DFT results

compound & symmetry & method & softest optical mode frequency at q = 0 (negative if unstable) [cm^-1] \\
\hline
Cu2CdSiSTe2Se & Cm & PET-OMAD-S (machine-learned potential) & 40.86 \\